Simulation summary

When RaP3 (C2/m) is calculated with r2SCAN+rVV10, the E_form is -0.79 eV atom⁻¹. We ran GGA-PBEsol on MgHgTe2 (Pmn21) (+1.5% uniaxial strain along [010], other dimensions held) and found that its m_h* (harmonic average over directions) is 0.172 mₑ, its total energy per atom referenced to zero strain is 1.218 meV per atom and its uniaxial normal stress (compression negative) is 0.848 GPa. We ran HSE on AlB4N5 (R3m) (at 5 GPa) and found that its calculated minimum direct band gap is 5.501 eV. We ran r²SCAN on CuZr6N4 (Cmcm) and found that its principal EFG component V_zz at the Cu site is 2.55 ×10²¹ V/m², its Cu quadrupolar asymmetry parameter η_Q is 0.44, its abs(C_Q) for Cu is 13.6 MHz and its highest pure quadrupole resonance frequency of copper is 7.01 MHz. We ran r²SCAN on RbMgAlS3 (Cmcm) and found that its E_form is -1.53 eV atom⁻¹. We ran r²SCAN on Cu15Au4Ge (P4/mmm) and found that its Cu 3d orbital occupancy per atom is 9.8, its copper 3d band centre (filled states only, Fermi level at zero) is -2.86 eV, its Au 5d orbital occupancy per atom is 9.7, its gold 5d band centre (filled states only, Fermi level at zero) is -5.22 eV, its Ge 4s orbital occupancy per atom is 1.6 and its germanium 4s band centre (filled states only, Fermi level at zero) is -9.11 eV. When Ba7Sr4Ca (C2/m) is calculated with r²SCAN (remark: metallic, and in good metals electrons carry most of the heat), the bulk-to-shear modulus ratio is 1.50, the speed of longitudinal sound waves is 2.47 km s⁻¹, the shear wave velocity is 1.47 km s⁻¹, the mean sound speed is 1.62 km s⁻¹, the θ_D is 123 K and the lower limit of lattice thermal conductivity is 0.19 W/m-K. When LaPtF7 (P21/c) is calculated with r²SCAN, the B_0 is 41 GPa. When BaZrGe3O9 (P-6c2) is calculated with r2SCAN with spin–orbit coupling, the spin-orbit-induced spin splitting in the valence band is 6 meV and the conduction-band spin splitting Δ_c is 0.00 meV. When CsCd13 (Fm-3c) is calculated with r²SCAN (remark: metallic, and in good metals electrons carry most of the heat), the bulk-to-shear modulus ratio is 1.58, the speed of longitudinal sound waves is 3.36 km s⁻¹, the shear wave velocity is 1.97 km s⁻¹, the mean sound speed is 2.19 km s⁻¹, the θ_D is 225 K and the lower limit of lattice thermal conductivity is 0.49 W/m-K. When BaBeB4O8 (P63mc) is calculated with r²SCAN, the D_calc is 3.96 g cm⁻³, the formation energy with respect to competing phases is 78 meV per atom and the cohesive energy per atom is 6.52 eV atom⁻¹. We ran r²SCAN on ZrVGe (I4/mmm) and found that its net magnetic moment μ is 0.00 μB per atom. When FeCm2SbO7 (Imma) is calculated with r2SCAN+U, the net magnetic moment is 0.00 μB per formula unit. When La2IrSi3 (Fmmm) is calculated with r²SCAN, the C11 is 228 GPa, the C12 is 44.2 GPa, the C13 is 73.4 GPa, the C22 is 157 GPa, the C23 is 50.7 GPa and the C33 is 227 GPa. We ran GGA-PBEsol on pyrite-type GeN2 (+0.5% biaxial strain in the (001) plane) and found that its calculated E_gap is 2.25 eV. When Sr3Cr2O8 (R-3m) is calculated with HSE, the calculated E_gap is 2.30 eV. We ran HSE on the (010) face of SrZnNi(PO4)2 (P-1) (terminated by Zn over O, O, O, P and O, from the bulk band edges) and found that its conduction band minimum below the vacuum level is 2.48 eV. We ran HSE06 with spin–orbit coupling on Ag3SeO3F3 (R3) and found that its σ/τ at zero doping and T = 600 K is 0.0015 ×10¹⁸ per Ω m s and its σ/τ at zero doping and T = 900 K is 0.053 ×10¹⁸ per Ω m s. We ran r2SCAN+rVV10 on MgAl3SiN5 (P21) (temperature: 300) and found that its largest principal value of the r2SCAN BTE lattice thermal conductivity tensor at 300 K is 118.10 W/m-K, its average LTC at 300 K excluding isotope scattering, from r2SCAN Boltzmann transport calculations is 111.19 W/m-K, its r2SCAN BTE 4ph share of heat-carrying phonon scattering at T = 300 K is 1.8 %, its mean free path above which phonons carry half of the heat at 300 K (Boltzmann transport, r²SCAN) is 354.8 nm, its κ_ph,a (300 K, r2SCAN BTE) is 100.65 W/m-K and its lattice contribution to the thermal conductivity along b at 300 K (Boltzmann transport, r2SCAN meta-GGA) is 118.10 W/m-K. When hole carriers in BaPtGe (P213) is calculated with r2SCAN with spin–orbit coupling (remark: The undoped crystal's own electrons and holes change the coefficient by 10 μV/K or more up to 10²¹ per cm³ at 300 K, up to 10²¹ at 600 K and up to 10²¹ at 900 K, and the second set's often at heavier doping and lower temperature too. Those values hang on the overlap, and on giving electrons and holes the same relaxation time. HSE06 gives these bands no gap), the S (900 K, doping 1e+18 cm⁻³) is 16 uV/K, the S (900 K, doping 1e+19 cm⁻³) is 16 uV/K, the S (900 K, doping 1e+20 cm⁻³) is 16 uV/K and the S (900 K, doping 1e+21 cm⁻³) is 19 uV/K. We ran r2SCAN+rVV10 on Cu3AsTe4 (I-42m) and found that its net magnetic moment μ is 0.00 μB per atom. When Ag2MgSiSe4 (I-42m) is calculated with HSE, the calculated E_gap is 1.79 eV. We ran WC on SrCoHgGa2 (P4/mmm) and found that its mean density of states in a window of roughly ±0.2 eV centred on E_F is 0.607 states/eV per atom. When PtSeS (C2/m) is calculated with r2SCAN+rVV10, the C46 is -5.5 GPa. We ran HSE on Ca11(CN2)2N6 (P42/mnm) and found that its calculated minimum vertical gap between the valence and conduction bands is 1.63 eV and its calculated E_g (with SOC) is 1.63 eV. We ran HSE on Cu2CdSiTe2S2 (Fmm2) and found that its calculated minimum vertical gap between the valence and conduction bands is 1.30 eV, its calculated E_g (with SOC) is 1.15 eV, its D_calc is 5.15 g cm⁻³ and its formation energy with respect to competing phases is 73 meV per atom. We ran HSE on InGaB2P4 (C2) (C2 order) and found that its calculated E_gap is 0.95 eV. When Ta5W4Mn (P4/mmm) is calculated with r²SCAN, the principal EFG component V_zz at the Mn site is -2.98 ×10²¹ V/m², the Mn quadrupolar asymmetry parameter η_Q is 0.00, the abs(C_Q) for Mn is 23.8 MHz and the highest pure quadrupole resonance frequency of manganese is 7.13 MHz. We ran r²SCAN on CaLa2Rh (P63/mmc) and found that its cohesive energy per atom is 4.27 eV atom⁻¹ and its D_calc is 4.77 g cm⁻³. We ran HSE on LaNiAs (P63/mmc) (remark: doubtful: it includes the strain energy of another functional's geometry) and found that its E_form is -1.27 eV atom⁻¹. When Sc11Co4Ga9 (Cmmm) is calculated with r²SCAN, the maximum spin moment within an atomic sphere is 0.79 μB and the stabilization energy of the best altermagnetic state over the best competing magnetic state is -3.1 meV per magnetic atom. When the (11-20) surface of ZnTiN2 (P3m1) is calculated with GGA-PBEsol, the surface energy σ is 1.49 J/m².